Calculated properties

| crystal | space group | theory | result |
|---|---|---|---|
| La$_{3}$IrIn$_{5}$ | P$\bar{6}$2m | r2SCAN | average volume of lanthanum atoms by Bader partitioning 24.6 Å^3; average volume of iridium atoms by Bader partitioning 27.6 Å^3; average volume of indium atoms by Bader partitioning 28.0 Å^3 |
| TiO(SO$_{4}$)·H$_{2}$O | P2$_{1}$2$_{1}$2$_{1}$ | r2SCAN | average volume of titanium atoms by Bader partitioning 7.0 Å^3; average volume of hydrogen atoms by Bader partitioning 1.8 Å^3; average volume of sulfur atoms by Bader partitioning 3.4 Å^3; average volume of oxygen atoms by Bader partitioning 15.6 Å^3 |
| BaBi$_{2}$As$_{2}$ | R$\bar{3}$m | r²SCAN+rVV10 | average volume of barium atoms by Bader partitioning 28.2 Å^3; average volume of bismuth atoms by Bader partitioning 32.2 Å^3; average volume of arsenic atoms by Bader partitioning 32.6 Å^3 |
| Sr2TmNbO6 | Imm2 | r2SCAN | average volume of strontium atoms by Bader partitioning 17.6 Å^3; average volume of thulium atoms by Bader partitioning 11.5 Å^3; average volume of niobium atoms by Bader partitioning 8.6 Å^3; average volume of oxygen atoms by Bader partitioning 14.5 Å^3 |
| ZrRhIrIn | I$\bar{4}$m2 | r2SCAN | average volume of zirconium atoms by Bader partitioning 12.4 Å^3; average volume of rhodium atoms by Bader partitioning 18.5 Å^3; average volume of iridium atoms by Bader partitioning 21.8 Å^3; average volume of indium atoms by Bader partitioning 15.2 Å^3 |
| Y10Mg3Ni | P63/mmc | r2SCAN | average volume of yttrium atoms by Bader partitioning 26.5 Å^3; average volume of magnesium atoms by Bader partitioning 31.4 Å^3; average volume of nickel atoms by Bader partitioning 35.2 Å^3 |
| Rb$_{2}$HfTeO$_{6}$ | Fm$\bar{3}$m | r2SCAN | average volume of rubidium atoms by Bader partitioning 18.9 Å^3; average volume of hafnium atoms by Bader partitioning 10.2 Å^3; average volume of tellurium atoms by Bader partitioning 8.5 Å^3; average volume of oxygen atoms by Bader partitioning 12.8 Å^3 |
| Cr$_{5}$MnRh$_{6}$ | Cmmm | r2SCAN | average volume of chromium atoms by Bader partitioning 10.4 Å^3; average volume of manganese atoms by Bader partitioning 10.7 Å^3; average volume of rhodium atoms by Bader partitioning 16.8 Å^3 |